DFT results

formula & space group & method & remark & result \\
\hline
RuCo6 & No. 12 & DFT-r2SCAN & another spin order may be lower & net magnetic moment 12.22 μB per formula unit \\
K3MgCo2F9 & No. 123 & DFT-r2SCAN & - & net magnetic moment per f.u. 0.00 μ_B \\